Calculated properties

Compound & Space group & System & Functional & Result \\
\hline
Heusler Co2MnSn & - & 119Sn Mössbauer resonance & r²SCAN & isomer shift against CaSnO3 or SnO2 (Sn) 1.21 mm/s; quadrupole splitting (Sn) 0.00 mm/s \\
LaCo3Sn2 & P63/mmc & 119Sn Mössbauer spectrum & r²SCAN & isomer shift against CaSnO3 or SnO2 (Sn) 1.76 mm/s; quadrupole splitting (Sn) 0.41 mm/s; field gradient Vzz (Sn) -4.93 ×10²¹ V/m²; field gradient's asymmetry (Sn) 0.00 \\
Co2Mn3Sn(PO4)6 & P1 & 119Sn Mössbauer resonance & r²SCAN & isomer shift against CaSnO3 or SnO2 (Sn) -0.22 mm/s; quadrupole splitting (Sn) 0.27 mm/s; field gradient Vzz (Sn) -2.91 ×10²¹ V/m²; field gradient's asymmetry (Sn) 0.89 \\
La5Sc4Sn4 & I4/m & 119Sn Mössbauer resonance & r²SCAN & isomer shift against CaSnO3 or SnO2 (Sn) 1.81 mm/s; quadrupole splitting (Sn) 0.34 mm/s; field gradient Vzz (Sn) -3.62 ×10²¹ V/m²; field gradient's asymmetry (Sn) 0.96 \\
CuSn(BO3)2 & P-1 & 119Sn Mössbauer resonance & r²SCAN & isomer shift against CaSnO3 or SnO2 (Sn) 0.05 mm/s; quadrupole splitting (Sn) 0.80 mm/s; field gradient Vzz (Sn) -9.62 ×10²¹ V/m²; field gradient's asymmetry (Sn) 0.15 \\
Y3Pd3In2Sn & Amm2 & 119Sn Mössbauer spectrum & r²SCAN & isomer shift against CaSnO3 or SnO2 (Sn) 1.73 mm/s; quadrupole splitting (Sn) 0.77 mm/s; field gradient Vzz (Sn) -9.10 ×10²¹ V/m²; field gradient's asymmetry (Sn) 0.41 \\
Ti2AuSn & I4/mmm & 119Sn Mössbauer spectrum & r²SCAN & isomer shift against CaSnO3 or SnO2 (Sn) 1.58 mm/s; quadrupole splitting (Sn) 1.39 mm/s; field gradient Vzz (Sn) -16.8 ×10²¹ V/m²; field gradient's asymmetry (Sn) 0.00 \\
SnGe4Se5 & C2/m & 119Sn Mössbauer resonance & r²SCAN & isomer shift against CaSnO3 or SnO2 (Sn) 3.64 mm/s \\
PdCrSnO6 & P42nm & 119Sn Mössbauer resonance & r²SCAN & isomer shift against CaSnO3 or SnO2 (Sn) 0.15 mm/s; quadrupole splitting (Sn) -0.54 mm/s; field gradient Vzz (Sn) 6.26 ×10²¹ V/m²; field gradient's asymmetry (Sn) 0.51 \\
ZnSnGe2O6 & C2/c & 119Sn Mössbauer resonance & r²SCAN & isomer shift against CaSnO3 or SnO2 (Sn) 3.06 mm/s; quadrupole splitting (Sn) 1.91 mm/s; field gradient Vzz (Sn) -22.3 ×10²¹ V/m²; field gradient's asymmetry (Sn) 0.45 \\
Sr2PtGa4Sn2 & I4/mmm & 119Sn Mössbauer resonance & r²SCAN & isomer shift against CaSnO3 or SnO2 (Sn) 2.10 mm/s; quadrupole splitting (Sn) -0.10 mm/s; field gradient Vzz (Sn) 1.15 ×10²¹ V/m²; field gradient's asymmetry (Sn) 0.00 \\